Calculated properties

We ran r2SCAN+rVV10 with HSE06 band edges on P-4m2 AlInAs2(100) [zincblende (110)] on I-42d CdGeAs2(110) (remark: not checked against measurements) and found that its hole barrier from AlInAs2 into CdGeAs2 is -0.24 eV and its electron barrier from CdGeAs2 into AlInAs2 is 0.70 eV. We ran r2SCAN+rVV10 with HSE06 band edges on Zn3P2(001) covered by ZnSe(100) and found that its hole barrier from ZnSe into Zn3P2 is -0.695 eV and its electron barrier from Zn3P2 into ZnSe is 0.475 eV. We ran r2SCAN+rVV10 with HSE06 band edges on monoclinic BiVO4(110) covered by ZnCl2(100) and found that its hole barrier from ZnCl2 into BiVO4 is -0.877 eV and its electron barrier from BiVO4 into ZnCl2 is 1.55 eV. When Ca2Pt3O8(0001) covered by MgO2H2(0001) is calculated with r2SCAN+rVV10 with HSE06 band edges, the hole barrier from MgO2H2 into Ca2Pt3O8 is -1.93 eV and the electron barrier from Ca2Pt3O8 into MgO2H2 is 1.65 eV. In experiments on the interface of GaN with Si3N4, the valence band offset is 0.6 eV (Si3N4's edge is the higher, MBE film, in situ XPS). In experiments on the interface of GaN with Si3N4 (amorphous), the conduction band offset is 2.3 eV (Si3N4's edge is the higher, approximate, nominal SiN, LPCVD film). When hexagonal GaN(11-20) covered by trigonal Si3N4(10-10) is calculated with r2SCAN+rVV10 with HSE06 band edges, the hole barrier from Si3N4 into GaN is 0.39 eV and the electron barrier from GaN into Si3N4 is 3.33 eV. When R-3c Al2O3(01-12) on Pna21 MgSiN2(010) is calculated with r2SCAN+rVV10 with HSE06 band edges, the hole barrier from Al2O3 into MgSiN2 is -1.90 eV and the electron barrier from MgSiN2 into Al2O3 is 0.705 eV. When R-3m RbHoS2(10-14) on Pnma BaCu2S2(001) is calculated with r2SCAN+rVV10 with HSE06 band edges (remark: 4f levels left out), the hole barrier from RbHoS2 into BaCu2S2 is -1.51 eV and the electron barrier from BaCu2S2 into RbHoS2 is -0.386 eV. We ran r2SCAN+rVV10 with HSE06 band edges on F-43m BP(100) on Pnma GeS(100) and found that its hole barrier from BP into GeS is 0.19 eV and its electron barrier from GeS into BP is 0.45 eV. When BaO(100) covered by CaF2(111) is calculated with r2SCAN+rVV10 with HSE06 band edges, the hole barrier from CaF2 into BaO is -5.51 eV and the electron barrier from BaO into CaF2 is 0.758 eV. When AgInS2(110) covered by CuBr(110) is calculated with HSE06 (remark: this method missed its lab check), the hole barrier from CuBr into AgInS2 is 0.77 eV and the electron barrier from AgInS2 into CuBr is 1.49 eV. When MoSe2(0001) covered by SrSe(100) is calculated with r2SCAN+rVV10 with HSE06 band edges, the hole barrier from SrSe into MoSe2 is 0.34 eV and the electron barrier from MoSe2 into SrSe is 1.88 eV. When Si3Ge(110) [diamond structure (100)] covered by ZnSnP2(100) is calculated with r2SCAN+rVV10 with HSE06 band edges (remark: not checked against measurements), the hole barrier from ZnSnP2 into Si3Ge is -0.70 eV and the electron barrier from Si3Ge into ZnSnP2 is 0.19 eV. When TiO2(112) [I41/amd] covered by GaP(110), lattice match 2 is calculated with r2SCAN+rVV10 with HSE06 band edges, the hole barrier from GaP into TiO2 is 3.02 eV and the electron barrier from TiO2 into GaP is 1.64 eV. When tetragonal ZrO2(001) covered by cubic PbTiO3(100) is calculated with r2SCAN+rVV10 with HSE06 band edges, the hole barrier from PbTiO3 into ZrO2 is 1.77 eV and the electron barrier from ZrO2 into PbTiO3 is -1.22 eV. When HgCdTe2(100) [zincblende (110)] covered by Sb2Se3(100) is calculated with r2SCAN+rVV10 with HSE06 band edges, the hole barrier from Sb2Se3 into HgCdTe2 is -0.18 eV and the electron barrier from HgCdTe2 into Sb2Se3 is 0.73 eV. When CaO(100) covered by Ag2SiS3(001) is calculated with r2SCAN+rVV10 with HSE06 band edges, the hole barrier from Ag2SiS3 into CaO is 0.12 eV and the electron barrier from CaO into Ag2SiS3 is -2.68 eV.